Crystal	Symmetry	Case	Functional	Result
cubic PbVO<sub>3</sub>	-	fixed BaVO<sub>3</sub> cell	PBEsol+DMFT	electronic heat capacity coefficient 9.275 mJ/(mol K²)
monoclinic FeTc<sub>2</sub>O<sub>8</sub>	C2/m, No. 12	-	r2SCAN+rVV10	convex hull distance ΔE<sub>hull</sub> 0.0 meV/atom; cohesive energy 5.25 eV/atom; DOS at E<sub>F</sub> 0.22 per eV per atom; Sommerfeld parameter γ from the bare DOS at E<sub>F</sub> 5.7 mJ/(mol K²); calculated density 4.04 g/cm³
rhombohedral Fe<sub>6</sub>Pd<sub>12</sub>Cu	R-3, No. 148	-	r2SCAN	convex hull distance ΔE<sub>hull</sub> 47 meV/atom; cohesive energy 4.38 eV/atom; DOS at E<sub>F</sub> 0.61 per eV per atom; Sommerfeld parameter γ from the bare DOS at E<sub>F</sub> 27.2 mJ/(mol K²); calculated density 10.39 g/cm³
tetragonal La<sub>5</sub>Cu<sub>2</sub>In	I4/mcm, No. 140	-	r2SCAN	convex hull distance ΔE<sub>hull</sub> 33 meV/atom; cohesive energy 3.97 eV/atom; DOS at E<sub>F</sub> 1.05 per eV per atom; Sommerfeld parameter γ from the bare DOS at E<sub>F</sub> 19.76 mJ/(mol K²); calculated density 6.57 g/cm³